DFT-r2SCAN run on tetragonal IrSiV6 in P-4m2 finished: average volume per atom = 13.1 Å³ per atom
DFT-r2SCAN run on orthorhombic AuEuIn2 in Cmcm, (001) surface plane, In-terminated, with In beneath finished: work function φ = 4.16 eV
DFT-r2SCAN run on cubic Mn4ScW in F-43m finished: magnetization M = 0.00 μB per atom
DFT-r2SCAN run on Zr2PdPtCu2In2 in P-4m2 finished: average Bader volume of Zr = 13.8 Å^3, average Bader volume of Pd = 20.5 Å^3, average Bader volume of Pt = 23.2 Å^3, average Bader volume of Cu = 15.2 Å^3, average Bader volume of In = 17.8 Å^3
DFT-HSE06 run on tetragonal FIRb in I4/mmm finished: calculated lowest direct bandgap = 2.785 eV, Hill shear modulus = 5.05 GPa, VRH Young's modulus = 13.84 GPa, C11 = 27.70 GPa, C12 = 5.37 GPa, C13 = 12.54 GPa
DFT-r2SCAN run on Ti4NbCo3 in Pmmm finished: L* value = 80, color coordinate a* = 1, CIE 1976 b* coordinate = 1, C*_ab = 1
DFT-r2SCAN run on Cu2ZrSe3 in C2/m finished: electron Fröhlich parameter α_e = 0.688, electron polaron binding energy = 17 meV, conduction-band polaron mass = 0.95 m₀, dimensionless Fröhlich hole–phonon coupling constant = 0.554, hole polaron binding energy = 13 meV, h⁺ polaron eff. mass = 0.60 m₀
r2SCAN+rVV10 run on orthorhombic GeS2Tl in Pnma finished: average Bader charge of Tl = 0.64 e, average Bader charge of Ge = 1.11 e, average Bader charge of S = -0.87 e
r2SCAN+rVV10 with HSE06 band edges run on Tl2SiS3 in P-1, Tl on S's site, site 2i at 0.13 0.51 0.23 (remark: further charges may be stable) finished: (0/1-) defect level above the top of the valence band = 1.97 eV, (0/1-) defect level below the bottom of the conduction band = 0.67 eV, (1-/2-) defect level above the top of the valence band = 2.51 eV, (1-/2-) defect level below the bottom of the conduction band = 0.13 eV
DFT-HSE06 run on monoclinic GaS3Sn in P2_1 finished: calculated VBM–CBM gap = 0.00 eV
optPBE-vdW run on zinc-blende BeS in F-43m finished: calculated lowest direct bandgap = 5.732 eV
DFT-r2SCAN run on hexagonal Ba2Ga5InSr3 in P-6m2 finished: reflectance at a wavelength of 450 nm = 48 %, reflectance at a wavelength of 550 nm = 52 %, reflectance at a wavelength of 633 nm = 49 %, reflectance at a wavelength of 650 nm = 49 %